Within PBEsol, CuAu-ordered InGaP2 is found to have a unit cell volume (4 atoms) of 90.34 Å³.
Within HSE06, BaSr3O4 (Pm-3m, No. 221) is found to have a unit cell volume of 145.8 Å³, a number of formula units Z of 1 and a volume per atom of 18.23 Å³.
Within r2SCAN, ScNb3N3 (Pm-3m, No. 221) is found to have a unit cell volume of 84.21 Å³ and a number of formula units Z of 1.
Gd2S3 (Pnma, No. 62) was studied in r2SCAN, where its unit cell volume equals 445.4 Å³ and its number of atoms in the cell equals 20.
MoZnAl2 (I-4m2, No. 119) was studied in HSE06, where its unit cell volume equals 116.2 Å³ and its number of formula units Z equals 2.
vacancy-ordered double perovskite Cs2SnCl6 was studied in r2SCAN+rVV10, where its unit cell volume (Z = 4) equals 1088 Å³.
TiMoCN (R3m, No. 160) was studied in LDA, where its unit cell volume (hexagonal axes) equals 115.6 Å³, its number of atoms in the cell equals 12 and its volume per atom equals 9.636 Å³.
Within optB86b-vdW, NaLiEr2Te4 (R-3m, No. 166) is found to have a unit cell volume (hexagonal axes) of 700.6 Å³, a number of atoms in the cell of 24 and a volume per atom of 29.19 Å³.